First-principles data

Formula; Space group; System; Functional; Remark; Result
Ba6S5Te; C2/m, No. 12; under +2.25% shear between [001] and [010]; PET-MAD-S 1.6 (machine-learned potential); -; "energy relative to the unstrained structure 1.262 meV atom⁻¹; shear component of the stress tensor 0.533 GPa"
anatase TiO2; I41/amd, No. 141; +1.6% biaxial strain parallel to (001), zero out-of-plane strain; PET-OMat-S (machine-learned potential); -; "energy relative to the unstrained structure 8.411 meV atom⁻¹; direction-averaged in-plane stress σip (positive for tension) 6.861 GPa"
phi-In2Ag; I4/mcm, No. 140; -1.5% strain applied along the [001] axis; PBEsol; doubtful: the k-mesh, or the interpolation on it, may be too coarse; "energy relative to the unstrained structure 1.187 meV atom⁻¹; applied uniaxial stress (σ > 0 for tension) -0.647 GPa"
inverse spinel Mg2TiO4; Imma; +3% biaxial strain in the (001) plane, other dimensions held; PBEsol; -; "energy relative to the unstrained structure 18.91 meV atom⁻¹; direction-averaged in-plane stress σip (positive for tension) 9.248 GPa"
PdPtTa2; Cmmm, No. 65; +1% biaxial strain parallel to (001); BEEF-vdW; doubtful; energy relative to the unstrained structure 4.406 meV atom⁻¹
BeCu2SnTe4; I-4; -2.4% uniaxial strain along [100], other dimensions held; MACE-MPA-0 (machine-learned potential); -; "energy relative to the unstrained structure 3.393 meV atom⁻¹; applied uniaxial stress (σ > 0 for tension) -1.670 GPa"
KB3S5; P1, No. 1; +2.4% strain applied along the [010] axis; MACE-MPA-0 (machine-learned potential); -; "energy relative to the unstrained structure 4.049 meV atom⁻¹; applied uniaxial stress (σ > 0 for tension) 2.514 GPa"
Al2BP3; I-4m2, No. 119; under +4.5% shear between [001] and [110]; PBEsol; -; "energy relative to the unstrained structure 7.481 meV atom⁻¹; shear component of the stress tensor 3.093 GPa"